Simulation summary

Task: estimate the r²SCAN result for Hf₃CuAu₂Al₃ (P6̄2m).
Answer: Cu–Al nearest-neighbor distance 2.57 angstrom, Au–Al nearest-neighbor distance 2.62 angstrom and Hf–Cu nearest-neighbor distance 2.75 angstrom

Task: estimate the r²SCAN result for Nd₂NCl₂F (Ibam).
Answer: c-axis hole effective mass 0.64 m0, hole effective mass along [100] 9.5 m0 and effective mass of holes in the b direction 48 m0

Q: What does HSE give for ScTiSbO6 (P-31c)?
A: The theoretical E_gap is 4.44 eV.

Task: estimate the r²SCAN+rVV10 result for C₈H₆N₂O (P2₁/c).
Answer: electron m* at 3° relative to the a axis 1.9 m0, conduction-band effective mass at 3° from the normal to the (001) plane 15 m0 and electron effective mass me* along the b direction 35 m0

Task: estimate the r²SCAN+rVV10 with HSE06 band edges result for interstitial iron in galena (lead monosulfide) (Fm3̄m) (remark: further charges may be stable).
Answer: (3+/2+) charge transition level above the VBM 0.14 eV, (3+/2+) charge transition level below the CBM 0.67 eV, (2+/+) charge transition level above the VBM 0.71 eV and (2+/+) charge transition level below the CBM 0.09 eV

Task: estimate the r²SCAN result for SrMgAu₂Ge₂ (P3̄m1).
Answer: ρλ along the worst axis 19.7 ×10⁻¹⁶ Ω m²

Q: What does rigid-ion Morse (force field) give for ZnO (zinc monoxide) (+0.5% uniaxial deformation along [11̄00])?
A: The wavenumber of the lowest-lying optical phonon at the Brillouin zone centre (negative if imaginary) is 111.2 cm⁻¹.

Q: What does r²SCAN+rVV10 give for CsRb₂AsCl₆ (P2₁/c)?
A: The avg. Bader charge (Cs) is 0.87 e, the avg. Bader charge (Rb) is 0.87 e, the avg. Bader charge (As) is 1.38 e and the avg. Bader charge (Cl) is -0.66 e.

Q: What does GGA-PBEsol give for γ-TaNO (-2.4% biaxial strain parallel to (100))?
A: The static dielectric constant ε0 is 32.3.

Q: What does r²SCAN+rVV10 give for KUSe₃S (P2₁/m)?
A: The net spin moment is 0.00 μB/atom.

Q: What does GGA-PBEsol give for YScTe6 (Amm2)?
A: The formation enthalpy is -0.85 eV per atom.

Q: What does WC give for half-Heusler TiCoAs (F4̄3m) (remark: doubtful)?
A: The harmonic average of the effective mass of holes over crystal directions is 1.352 m0.

Q: What does HSE give for sanguite (potassium trichloridocuprate(II)) (remark: not the ground state)?
A: The theoretical E_gap is 2.72 eV.

Task: estimate the r²SCAN result for LaNiPdGa₂ (P4/nmm).
Answer: EFG Vzz (La) 2.28 ×10²¹ V/m², EFG asymmetry (La) 0.00, absolute value of the nuclear quadrupole coupling constant of lanthanum 11.4 MHz, highest zero-field quadrupole resonance frequency of the La nuclei 2.44 MHz, EFG Vzz (Ni) 3.37 ×10²¹ V/m² and EFG asymmetry (Ni) 0.00

Task: estimate the r²SCAN result for Zr₄CuC₂N (R3̄m).
Answer: shear modulus of elasticity 112 GPa, elastic modulus (E) 279 GPa, Poisson ratio 0.24, density 6.82 g/cc, bulk modulus 180 GPa and universal anisotropy factor AU 0.42

Q: What does r²SCAN give for ZrGa6Al (Cmmm)?
A: The Zr 4d partial density of states at the Fermi level per eV per Zr atom is 0.78, the Ga 4s partial density of states at the Fermi level per eV per Ga atom is 0.079, the Ga 4p partial density of states at the Fermi level per eV per Ga atom is 0.19 and the Al 3p partial density of states at the Fermi level per eV per Al atom is 0.17.